Computed values

At the r2SCAN level, monoclinic CaPb2S4Sn in P2/m shows a mean bond length at the S site for 6-fold coordination of 2.940 angstrom.